According to PBEsol, hcp Sc in P6₃/mmc has a unit-cell volume of 47.27 Å³ and a number of atoms in the cell of 2.

At the r²SCAN+SOC level, Zr₆CBi in R3̄ shows a unit cell volume (hexagonal axes, Z = 3) of 514.1 Å³.

According to LDA, As4Se3SBr4 in Cm has a unit cell volume (24 atoms) of 583.7 Å³.

According to HSE06, Al₂MgP₂ in P6₃/mmc has a unit cell volume of 193.5 Å³ and a number of atoms in the cell of 10.

According to LDA, B1 GaAs has a conventional cell volume of 146.6 Å³ and a number of atoms in the cell of 8.

At the HSE06 level, Al₄CuPtRh₂ in R3̄m shows a unit-cell volume (hexagonal axes) of 321.6 Å³ and a number of formula units Z of 3.

According to MACE-MPA-0 (machine-learned potential), TiCaO₃ in R3m has a cell volume (hexagonal axes) of 179.6 Å³ and a number of formula units Z of 3.

According to PBEsol, Mg₄KSb₃ in P4/mmm has a volume of the unit cell of 238.2 Å³, a number of formula units Z of 1 and a volume per atom of 29.78 Å³.

At the PET-OMAD-S (machine-learned potential) level, La2Pt2In in P4/mbm shows a unit cell volume (10 atoms) of 240.7 Å³.

According to r²SCAN, Nb2C in P-3m1 has a unit cell volume of 42.36 Å³ and a number of formula units Z of 1.

At the r²SCAN+rVV10 level, ScTl₅O₄ in P2/c shows a unit-cell volume of 400.4 Å³ and a number of formula units Z of 2.

According to r²SCAN, Ca₅Ge₂P in Pbam has a unit-cell volume (16 atoms) of 446.1 Å³.

At the PBEsol level, CuRh in R3̄m shows a unit cell volume (hexagonal axes, 6 atoms) of 76.50 Å³.

At the vdW-DF-cx level, InBa in Pm3̄m shows a volume of the unit cell (2 atoms) of 74.36 Å³.

At the WC level, L12 GaPt₃ shows a cell volume V (Z = 1) of 59.71 Å³ and a volume per atom of 14.93 Å³.

According to SevenNet-l3i5 (machine-learned potential), TaSb₂ in C2/m has a conventional cell volume of 276.6 Å³ and a number of atoms in the cell of 12.

According to LDA, fluorite-type NiSi₂ has a cell volume V of 152.1 Å³ and a number of atoms in the cell of 12.

According to r²SCAN+rVV10, Hf₂BrCl₅ in Amm2 has a unit cell volume of 426.6 Å³, a number of formula units Z of 2 and a volume per atom of 26.66 Å³.

According to MACE-MPA-0 (machine-learned potential), Rb3AgCr2O8 in P-3m1 has a conventional cell volume of 261.9 Å³ and a number of formula units Z of 1.

At the LDA level, 2H-SiC in P6₃mc shows a unit cell volume (4 atoms) of 40.33 Å³ and a volume per atom of 10.08 Å³.

At the PET-OMat-S (machine-learned potential) level, Sn₃Cu₂ in R3̄c shows a unit cell volume (hexagonal axes, 30 atoms) of 653.0 Å³.

According to PBE, PdCoMn in P3m1 has a volume of the unit cell (3 atoms) of 40.82 Å³.

At the LDA level, Ga₂InN₃ in P3m1 shows a cell volume (Z = 2) of 150.3 Å³.

At the vdW-DF-C09 level, InAu₂Pd in P4/mmm shows a cell volume (4 atoms) of 69.48 Å³.

At the r²SCAN+U level, Cr₃Fe₂MgO₈ in R3m shows a unit-cell volume (hexagonal axes, Z = 3) of 444.4 Å³.

At the BEEF-vdW level, Ba₂AgLiBr₆ in C2/m shows a conventional cell volume of 634.0 Å³, a number of formula units Z of 2 and a volume per atom of 31.70 Å³.

According to LDA, Ca6Ag6SbAsP4 in P-6 has a conventional cell volume (Z = 1) of 350.8 Å³.

At the r²SCAN+rVV10 level, ScGeTe₃ in R3̄ shows a conventional cell volume (hexagonal axes) of 934.5 Å³, a number of atoms in the cell of 30 and a volume per atom of 31.15 Å³.

According to optB88-vdW, NbAg₃Se₄ in P4̄3m has a cell volume of 243.8 Å³ and a number of atoms in the cell of 8.

According to r²SCAN+rVV10, Se2Br2 in Aea2 has a volume of the unit cell of 478.6 Å³ and a number of atoms in the cell of 16.

At the r²SCAN level, Ir₃Mn in Pm3̄m shows a unit cell volume (4 atoms) of 55.47 Å³.

At the PBE level, Li2CoAl2 in I4/mmm shows a unit cell volume of 144.9 Å³ and a number of atoms in the cell of 10.